Computed values

## C<sub>12</sub>H<sub>13</sub>BrO<sub>2</sub> (C2)
r²SCAN+rVV10 shifted to the HSE06 gap results
energy at which direct absorption first reaches 1 per micrometre: 5.07 eV
calculated absorption threshold measured from the band-gap energy: 0.02 eV
energy at which direct absorption first reaches 10 per micrometre: 5.27 eV
linear absorption coefficient (direct transitions, 589 nm): 0.00 per μm
maximum theoretical PV efficiency for a 0.5-micrometer-thick absorber (direct absorption only): 0.0 %

## Hf<sub>2</sub>MnNi<sub>2</sub> (Immm)
PBEsol+DMFT results
maximum dynamically screened moment of a d shell in the paramagnetic state: 2.999 μB
largest instantaneous d-shell magnetic moment: 3.277 μB

## C<sub>16</sub>H<sub>12</sub>N<sub>2</sub>O<sub>8</sub> (P-1), nitrogen vacancy, on the 2i (0.23, 0.19, 0.63) site
r²SCAN+rVV10 with HSE06 band edges results
zero-phonon line energy E<sub>ZPL</sub> for capture of a hole by the defect with charge -1: 2.90 eV
d<sub>FC</sub> (hole capture, initial charge state -1): 0.34 eV
mean phonon energy of the q → q + 1 hole-capture transition with q = -1: 106 meV
PL peak position for radiative hole capture by the -1 charge state: 2.56 eV
emission FWHM at 300 K for hole capture in charge state -1: 0.45 eV

## GdHg (Pm-3m), (110) surface, 10.4 Å film
PBEsol results
avg. NN distance r<sub>NN</sub>: 3.151 Å
geometric slab thickness excluding atomic radii: 7.848 Å
shortest interatomic distance d<sub>min</sub>: 3.141 Å